With PBE+U, we obtain for monoclinic Na2Co2O3 [P2_1/c] a magnetic moment of 0.00 μB/formula unit.
With hybrid DFT (HSE06), we obtain for monoclinic cadmium metaborate [C2/c] a magnetic moment of 0.00 μB/formula unit.
Calculations on Fe3W3O8 [C2] with r²SCAN+U (remark: the magnetic order is undecided) yield a magnetic moment of 0.00 μB/formula unit.
Calculations on tetragonal Mn2Co4In3Ga3 [I4/mmm] with HSEsol (remark: another spin order may be lower) yield a magnetic moment of 13.03 μB/formula unit.
With DFT-PBEsol, we obtain for Sc2S [P4/nmm] a magnetic moment of 0.00 μB/formula unit.
Calculations on monoclinic Cr2TiNbN4 [Cm] with DFT-PBEsol yield a magnetic moment of 0.00 μB/formula unit.
With DFT-PBEsol, we obtain for tetragonal Nb2Ge [I4/mmm] a magnetic moment of 0.00 μB/formula unit.
With DFT (r2SCAN), we obtain for monoclinic Sr2SnWO6 [P2_1] a magnetic moment of 0.00 μB/formula unit.
Calculations on monoclinic InRhSe2Cl2 [P2_1/m] with r²SCAN+rVV10 yield a magnetic moment of 0.00 μB/formula unit.
Calculations on orthorhombic FeGa2N3 [Cmc2_1] with DFT (r2SCAN) yield a magnetic moment of 0.00 μB/formula unit.
Calculations on orthorhombic Ca2Cu2Sn3 [Cmcm] with r²SCAN+rVV10 yield a magnetic moment of 0.00 μB/formula unit.
With TPSS, we obtain for monoclinic Rb4RuO4 [C2/m] (remark: other calculations of this phase find no net moment) a magnetic moment of 2.00 μB/formula unit.
With HSE03, we obtain for orthorhombic SrMn2SiGe [Cmcm] (remark: another spin order may be lower) a magnetic moment of 8.16 μB/formula unit.
Calculations on Mg2MnF6 [P42/mnm] with r²SCAN+U yield a magnetic moment of 5.00 μB/formula unit.
With DFT (LDA), we obtain for orthorhombic V2Ni3 [Cmcm] a magnetic moment of 0.00 μB/formula unit.
With DFT-PBE, we obtain for hexagonal Li6FePb2 [P-62m] (remark: another spin order may be lower) a magnetic moment of 2.42 μB/formula unit.
Calculations on double perovskite Ba2NiMoO6 with r²SCAN+U yield a magnetic moment of 0.00 μB/formula unit.
With r²SCAN+rVV10, we obtain for monoclinic HgAu2GeTe2Se2 [C2] a magnetic moment of 0.00 μB/formula unit.
With DFT (r2SCAN), we obtain for Pt5Ga3 [Cmmm] a magnetic moment of 0.00 μB/formula unit.
With DFT (r2SCAN), we obtain for orthorhombic Sr2Al2SnSi [Pmm2] a magnetic moment of 0.00 μB/formula unit.
Calculations on trigonal CdZnO2 [P3m1] with B3LYP yield a magnetic moment of 0.00 μB/formula unit.
With r²SCAN+rVV10, we obtain for orthorhombic Mn(NH3)2I2 [Pbam] a magnetic moment of 0.00 μB/formula unit.
With r²SCAN+rVV10, we obtain for monoclinic Ba11Cd6Sb12 [C2/m] a magnetic moment of 0.00 μB/formula unit.
With DFT (r2SCAN), we obtain for NdIr3B2 [P6/mmm] (remark: 4f moments left out) a magnetic moment of 0.00 μB/formula unit.
With DFT-PBE, we obtain for MnFe [Pm-3m] (remark: other calculations of this phase find no net moment) a magnetic moment of 3.14 μB/formula unit.
With DFT (r2SCAN), we obtain for tetragonal Ag4CuI4Br [I-4] a magnetic moment of 0.00 μB/formula unit.
Calculations on V7Ga [I4/mmm] with DFT (r2SCAN) yield a magnetic moment of 0.00 μB/formula unit.
With DFT (r2SCAN), we obtain for tetragonal MnFe2Pt [I4/mmm] a magnetic moment of 2.09 μB/formula unit.
With PBE+U, we obtain for tetragonal barium ferroniobate [P4/mmm] (remark: not the ground state) a magnetic moment of 4.95 μB/formula unit.
With DFT (r2SCAN), we obtain for orthorhombic Ac2Pt3Si5 [Ibam] a magnetic moment of 0.00 μB/formula unit.
Calculations on triclinic BaPb3Co5Mn3F24 [P1] with hybrid DFT (HSE06) yield a magnetic moment of 4.00 μB/formula unit.
With DFT (r2SCAN), we obtain for tetragonal Ho2Ni2Sn [P4/mbm] (remark: 4f moments left out) a magnetic moment of 0.00 μB/formula unit.